Within r²SCAN-L, AlCdPt6 [P4/mmm] is found to have a density of states within about 0.2 eV of the Fermi level of 0.855 states/eV per atom. Pt2YGe2 [P4/nmm] was studied in SOGGA11, where its density of states within about 0.2 eV of the Fermi level equals 0.504 states/eV per atom. ZrIr2As2 [I4/mmm] (on the lattice of ZrCo2As2) was studied in TPSS, where its density of states within about 0.2 eV of the Fermi level equals 0.669 states/eV per atom. IrCsF6 [R-3m] was studied in vdW-DF-C09 (remark: doubtful: the average over energy may be far from the value at the Fermi level itself, and can even change the other way), where its density of states within about 0.2 eV of the Fermi level equals 0.965 states/eV per atom. Au2SbSe [R-3m] was studied in HSE12s, where its density of states within about 0.2 eV of the Fermi level equals 0.354 states/eV per atom and its mean Fermi velocity equals 8.742 10⁵ m/s. Within PBEsol, IrCoLuGe2 [I-4m2] is found to have a density of states within about 0.2 eV of the Fermi level of 0.429 states/eV per atom. Within r2SCAN, the (100) surface of CaZn3Ga [I4mm] (6.3 Å film) is found to have a density of states within about 0.2 eV of the Fermi level of 0.527 states/eV per atom. Al5Ni4Co [P3m1] (at 4 GPa) was studied in HSE06, where its density of states within about 0.2 eV of the Fermi level equals 0.308 states/eV per atom, its spin polarisation near the Fermi level equals -15.07 % and its largest spin moment on one atom equals 1.792 μB. Zn3Pt2Nd [P6/mmm] was studied in r2SCAN (remark: doubtful), where its density of states within about 0.2 eV of the Fermi level equals 0.858 states/eV per atom and its spin polarisation near the Fermi level equals 50.27 %. Ni2Pt5 [I4/mmm] (under uniaxial strain of +1.5% in the [110] direction) was studied in HISS (remark: doubtful: the cells may be in different spin or electronic states, so their differences needn't come from the stated change), where its density of states within about 0.2 eV of the Fermi level equals 0.465 states/eV per atom, its spin polarisation near the Fermi level equals -50.41 % and its largest spin moment on one atom equals 1.013 μB. Within AM05, Nb2MoSi3Ge3 [C2] is found to have a density of states within about 0.2 eV of the Fermi level of 0.334 states/eV per atom. Hf5Se3S [Cm] was studied in SCAN, where its density of states within about 0.2 eV of the Fermi level equals 0.448 states/eV per atom. Within HSE06, Pb2Sn3Si3 [P3m1] (in the Sn3Ge2Si3 lattice) is found to have a density of states within about 0.2 eV of the Fermi level of 0.074 states/eV per atom. Within r²SCAN+D3(BJ)-ATM, OsRb2F6 [Fm-3m] (remark: doubtful: the cell's symmetry or starting geometry may have kept it from a lower structure) is found to have a density of states within about 0.2 eV of the Fermi level of 0.893 states/eV per atom. PtRuP [F-43m] was studied in HSE12, where its density of states within about 0.2 eV of the Fermi level equals 0.240 states/eV per atom and its mean Fermi velocity equals 11.78 10⁵ m/s. NiCoAu2Ca2P4 [C222] was studied in HISS (remark: doubtful: the cell isn't fully relaxed), where its density of states within about 0.2 eV of the Fermi level equals 0.140 states/eV per atom, its spin polarisation near the Fermi level equals 10.26 % and its largest spin moment on one atom equals 1.886 μB. Within AM05, Cu4AuZr [F-43m] is found to have a density of states within about 0.2 eV of the Fermi level of 0.554 states/eV per atom. Within optB86b-vdW, AlNi2 [Cmc2_1] (at 5 GPa) is found to have a density of states within about 0.2 eV of the Fermi level of 0.721 states/eV per atom. HfVMo2N2 [Amm2] was studied in SCAN+rVV10, where its density of states within about 0.2 eV of the Fermi level equals 0.652 states/eV per atom. Within HSEsol, the GaNiYb (001) surface [Pnma] (11.0 Å slab) is found to have a density of states within about 0.2 eV of the Fermi level of 0.490 states/eV per atom. Within PBEsol+SOC, Ga6PtCa [P4/mmm] is found to have a density of states within about 0.2 eV of the Fermi level of 0.299 states/eV per atom. Hf4CN [Cmmm] was studied in r2SCAN, where its density of states within about 0.2 eV of the Fermi level equals 0.416 states/eV per atom. TiFe2Al [P4/mmm] (-2.25% biaxial strain in the (100) plane) was studied in r2SCAN, where its density of states within about 0.2 eV of the Fermi level equals 0.746 states/eV per atom, its mean Fermi velocity equals 2.219 10⁵ m/s, its spin polarisation near the Fermi level equals -75.93 %, its largest spin moment on one atom equals 0.603 μB, its energy relative to the unstrained cell equals 12.13 meV/atom and its mean in-plane stress, positive in tension equals -7.970 GPa. Pt [R-3m] was studied in HSE06, where its density of states within about 0.2 eV of the Fermi level equals 1.126 states/eV per atom and its mean Fermi velocity equals 5.728 10⁵ m/s.